We ran r²SCAN on MgTa₂O₆ (magnesium ditantalate) [P321, No. 150] and found that its percent change in lattice parameter a per 1% change in volume is 0.36 and its linear strain along c (%) per 1% increase in volume is 0.28.
When δ-AuSn [P6₃/mmc, No. 194] is calculated with r²SCAN, the percent change in lattice parameter a per 1% change in volume is 0.37 and the linear strain along c (%) per 1% increase in volume is 0.26.
We ran r²SCAN on Li2CdGeS4 [Pmn21] and found that its percent change in lattice parameter a per 1% change in volume is 0.23, its percentage b-axis strain at 1% volumetric strain is 0.46 and its linear strain along c (%) per 1% increase in volume is 0.31.
We ran r2SCAN+rVV10 on TiS₃ (titanium trisulphide) [Cmcm, No. 63] and found that its percent change in lattice parameter a per 1% change in volume is 0.26, its percentage b-axis strain at 1% volumetric strain is 0.63 and its linear strain along c (%) per 1% increase in volume is 0.12.